Calculated properties

Task: estimate the PBEsol+DMFT result for VTiCN (#129).
Answer: electronic heat capacity coefficient 5.768 mJ/(mol K²)